[r2SCAN+rVV10] Sr2Au2SbAs [P-6m2]: Re ε_r at 633 nm wavelength = 20, ε_2 at 633 nm = 16
[r2SCAN+rVV10 with HSE06 band edges] antifluorite K2PtCl6, H(i): (0/1+) level relative to the valence band maximum = 1.99 eV, donor ionization energy (0/1+) = 1.08 eV, acceptor ionization energy (1−/0) = 2.41 eV, (1−/0) level's depth below the conduction band minimum = 0.66 eV
[r2SCAN+rVV10] Hg2Cr2TaSe6 [C2/m]: spontaneous magnetization = 0.23 T, Fermi-level spin polarization = 60 %
[r²SCAN] Sr2CuZn3 [Fmmm]: interband part of Im ε(ω) at a photon energy of 3 eV = 4.2, interband part of Im ε(ω) at a photon energy of 5 eV = 2.7